First-principles data

* CsKAu2 (P4/mmm): DFT (PBE) volume of the unit cell 146.5 Å³, number of atoms in the cell 4
* diamond-cubic Ge (Fd-3m): DFT (PBE) volume of the unit cell (8 atoms) 191.3 Å³
* YVCu2Te4 (P2/m): hybrid DFT (HSE06) volume of the unit cell 217.6 Å³, number of formula units Z 1
* Cu4TiTe4 (I-42m): B3PW91 volume of the unit cell (18 atoms) 438.5 Å³, volume per atom 24.36 Å³
* Y3Si2 (P4/mbm): HISS volume of the unit cell 237.7 Å³, number of atoms in the cell 10
* lanthanum rhodium oxide (Cmcm): DFT (r2SCAN) volume of the unit cell (Z = 4) 246.6 Å³
* Na3Fe3TiO8 (P2/m): r2SCAN+U volume of the unit cell (15 atoms) 169.3 Å³, volume per atom 11.29 Å³
* CaVO2 (R-3m): r2SCAN+U volume of the unit cell (hexagonal axes, 12 atoms) 139.3 Å³
* Fe3GeTe2 (P63/mmc): DFT (PBE) volume of the unit cell (12 atoms) 243.8 Å³
* elemental tin (P63/mmc): DFT (LDA) volume of the unit cell 263.4 Å³, number of atoms in the cell 8
* Zr2As (I4/mmm): DFT (r2SCAN) volume of the unit cell (12 atoms) 236.7 Å³
* Ta2Ag (P4/nmm): EAM (force field) (remark: doubtful: it relaxed to a cell whose proportions differ from the given one's by over 8%) volume of the unit cell 109.5 Å³, number of atoms in the cell 6, volume per atom 18.25 Å³
* Hg2TeSe (P-4m2): PBEsol+D3(BJ) volume of the unit cell 122.7 Å³, number of formula units Z 1, volume per atom 30.67 Å³
* CaPbTi2O6 (Pmn21): r2SCANh volume of the unit cell (20 atoms) 234.0 Å³, volume per atom 11.70 Å³
* Mn2FeSn2 (C2/m): DFT (r2SCAN) volume of the unit cell 362.6 Å³, number of formula units Z 4
* gadolinium orthosilicate (C2/c): DFT (r2SCAN) volume of the unit cell 889.0 Å³, number of formula units Z 8
* CaY2Te4 (P2/m): r2SCAN+rVV10 volume of the unit cell (7 atoms) 239.3 Å³
* disodium molybdate (Fd-3m): vdW-DF2 volume of the unit cell (Z = 8) 786.2 Å³
* CsBaCaH3S (I4mm): DFT (r2SCAN) volume of the unit cell (14 atoms) 351.3 Å³
* Zr4C3N (R-3m): DFT (PBEsol) volume of the unit cell (hexagonal axes) 300.5 Å³, number of atoms in the cell 24
* vanadium trifluoride (C2/m): rVV10 volume of the unit cell (Z = 4) 216.9 Å³
* MgCdSe2 (P-4m2): DFT (r2SCAN) volume of the unit cell 109.8 Å³, number of formula units Z 1, volume per atom 27.44 Å³
* Ru2CoPt4Cu (P4/mmm): PET-OMat-S (machine-learned potential) volume of the unit cell (8 atoms) 113.6 Å³
* Cd2Sn2As2PSb (C2): DFT (PBEsol) volume of the unit cell 457.8 Å³, number of formula units Z 2, volume per atom 28.61 Å³